DFT results

Q: What does HSE06 give for C5H7CdCl2N3O3 [P-1]?
A: The calculated least direct gap is 3.25 eV and the calculated band gap with spin-orbit coupling is 3.23 eV.

Q: What does r²SCAN with spin–orbit coupling give for hole carriers in Rb₂Al₂Sb₂O₇ [P3̄m1, #164]?
A: The highest power factor over relaxation time (300 K) is 14 ×10¹⁰ W/(m K² s), the highest power factor over relaxation time (600 K) is 17 ×10¹⁰ W/(m K² s) and the highest power factor over relaxation time (900 K) is 17 ×10¹⁰ W/(m K² s).

Q: What does r²SCAN+U give for Na2UNpO6 [P21/c]?
A: The nearest neighbours (Np–O) is 2.07 Å, the nearest neighbours (U–O) is 2.07 Å and the nearest neighbours (Na–O) is 2.38 Å.

Task: estimate the r²SCAN result for Ni3Cu7 [C2/m].
Answer: elastic constant (C44) 106 GPa, elastic constant (C55) 43.1 GPa, elastic constant (C66) 97.0 GPa, elastic constant (C15) 26.4 GPa, elastic constant (C25) 6.1 GPa and elastic constant (C35) -29.8 GPa

Task: estimate the r²SCAN+rVV10 result for CdIn₂Te₂Se₂ [P1, #1].
Answer: calculated least direct gap 1.24 eV and calculated band gap with spin-orbit coupling 1.09 eV

Task: estimate the r²SCAN+rVV10 result for the TaN(100) (Fm3̄m)/RbCaF₃(100) (Pm3̄m) interface (remark: this method failed a lab check: work of separation).
Answer: work of separation 1.36 J/m²

Q: What does r²SCAN+rVV10 give for C4H16In2N2Sb2Se7 [C2/c]?
A: The quadrupole coupling size (In) is 75.4 MHz, the highest NQR line (In) is 12.0 MHz, the field gradient Vzz (Sb) is -22.0 ×10²¹ V/m², the field gradient's asymmetry (Sb) is 0.07, the quadrupole coupling size (Sb) is 289 MHz and the highest NQR line (Sb) is 86.5 MHz.

Task: estimate the r²SCAN result for Zn2SnSiSbP3 [P1].
Answer: lattice constant a 5.671 Å, lattice constant b 5.692 Å, lattice constant c 6.868 Å, density 4.512 g/cm³ and mean distance to the nearest neighbour 2.366 Å

Q: What does HSE06 give for a Te dopant on a Se site (site 2 of 2) in Cu₂CdSnSSe₃ [Cm, #8] (1 in every 12 substituted)?
A: The calculated gap between filled and empty levels is 0.772 eV.

Task: estimate the SevenNet-l3i5 (machine-learned potential) result for a neutral O vacancy (site 2 of 2) in Ba₅LaO₆ [C2/m, #12] (supercell size: 36 atoms, reference: pure elements).
Answer: formation energy 6.76 eV

Task: estimate the r²SCAN result for Nb₄InC₂Sb [P6̄m2, #187] (remark: metallic, and in good metals electrons carry most of the heat).
Answer: bulk over shear modulus 1.76, longitudinal sound speed 6.05 km/s, transverse sound speed 3.44 km/s, mean sound speed 3.82 km/s, Debye temperature 452 K and minimum lattice thermal conductivity 1.1 W/(m K)

Q: What does r²SCAN+DMFT at 600 K with a fixed double counting give for Fe₂MoAl [Fm3̄m, #225]?
A: The magnetic ions' share of the states at the poorer edge of the gap by DMFT, taken as 0 if there is no gap or a wide band sets it is 0.00 %.